Simulation summary

compound	space group	case	method	result
FSe₂	P1, no. 1	Cl_Se center (site 4 of 4), x_Cl = 6.25%	DFT-LDA	calculated widest gap near the Fermi level 0.702 eV; calculated gap between filled and empty levels 0.026 eV
CdZn4Te4S	Imm2	-	r2SCAN meta-GGA	net magnetic moment 0.00 μB/atom